Ag3CuBr6 in P21/c
functional: r2SCAN+rVV10
distance to the convex hull: 25 meV atom⁻¹
cohesive energy: 2.63 eV atom⁻¹
electronic DOS g(EF): 0.33 per eV per atom
unrenormalized Sommerfeld coefficient γ0: 7.7 mJ/(mol K²)
crystal density: 5.64 g cm⁻³